[rev-vdW-DF2] LaRu (space group P6_3/mmc), neutral C at an interstitial site, 32-atom supercell, elemental reference states (remark: doubtful: it includes the strain energy of another functional's geometry): formation energy = 1.02 eV
[DFT (r2SCAN)] D022 niobium trialuminide, neutral Nb monovacancy, μ_Nb at the Nb-rich limit: formation energy = 2.84 eV